DFT results

FePd2PtNi4 (space group #6) by DFT-PBEsol (remark: doubtful: it relaxed to a cell whose proportions differ from the given one's by over 8%) → volume of the unit cell (24 atoms) 294.9 Å³
Ag2Sn2Te3 (space group P21/c) by r²SCAN+rVV10 → conventional cell volume (14 atoms) 405.3 Å³
Pb2Zn3SeTe4 (space group #71) by SevenNet-0 (machine-learned potential) → unit-cell volume 558.8 Å³, number of atoms in the cell 20
Sn4PbGeTe6 (space group C2/m) by DFT (LDA) → unit cell volume (Z = 2) 717.3 Å³
Na2TiF6 (space group P-62m) by BLYP → unit cell volume 101.6 Å³, number of formula units Z 1
MgZn7 (space group #187) by DFT-r2SCAN → conventional cell volume 118.6 Å³, number of formula units Z 1, volume per atom 14.83 Å³
NaScCuAgCl6 (space group #146) by BEEF-vdW → unit cell volume (hexagonal axes, 30 atoms) 739.6 Å³
Mg5Li (space group #189) by LAK → cell volume (Z = 1) 130.7 Å³
Ni12GeSb3 (space group P4/mmm) by DFT-r2SCAN → unit cell volume 195.0 Å³, number of atoms in the cell 16
cubic BaMoO3 by r²SCAN+rVV10 → cell volume V (5 atoms) 66.05 Å³, volume per atom 13.21 Å³
YPt2Cu3 (space group Imm2) by MACE-MPA-0 (machine-learned potential) → volume of the unit cell 195.1 Å³, number of atoms in the cell 12
Cs3CoO3(O2) (space group #74) by r²SCAN+U → unit cell volume (36 atoms) 947.5 Å³
SrSnO2 (space group #59) by DFT-r2SCAN → unit-cell volume 169.0 Å³, number of atoms in the cell 8
Ti2Mo5CrN8 (space group #156) by PET-OMat-S (machine-learned potential) → unit cell volume 156.2 Å³, number of formula units Z 1, volume per atom 9.765 Å³
epsilon-InSe (space group P-6m2) by r²SCAN+D3(BJ) → cell volume V (8 atoms) 236.5 Å³
sylvanite (AuAgTe4) by DFT-r2SCAN → volume of the unit cell 353.4 Å³, number of formula units Z 2
Na2AgPS4 (space group Pmn21) by revTPSS → cell volume 360.0 Å³, number of atoms in the cell 16, volume per atom 22.50 Å³
NbCrP (space group #62) by CHGNet 0.3.0 (machine-learned potential) (remark: doubtful: it relaxed to a cell whose proportions differ from the given one's by over 8%) → unit cell volume 163.8 Å³, number of formula units Z 4, volume per atom 13.65 Å³
Bi(NH2)Se (space group Immm) by optB86b-vdW → conventional cell volume (Z = 4) 361.0 Å³
Sc3Co2Ni (space group P4/mmm) by SevenNet-l3i5 (machine-learned potential) → unit cell volume 92.95 Å³, number of atoms in the cell 6, volume per atom 15.49 Å³
FeMoCl6 (space group #163) by r²SCAN+U+rVV10 → cell volume 380.6 Å³, number of atoms in the cell 16, volume per atom 23.79 Å³
LaSb3O6(PO4)2 (space group #166) by r²SCAN+rVV10 → conventional cell volume (hexagonal axes, Z = 3) 855.6 Å³
BeAl2SiAs4 (space group #121) by DFT-r2SCAN → unit cell volume (16 atoms) 334.7 Å³
Al4P2AsSb (space group #156) by optPBE-vdW → conventional cell volume 190.8 Å³, number of formula units Z 1